First-principles data

PBE+D3(BJ) predicts that AuHg (P6<sub>3</sub>/mmc, No. 194) has a cell volume V of 90.59 Å³ and a number of atoms in the cell of 4.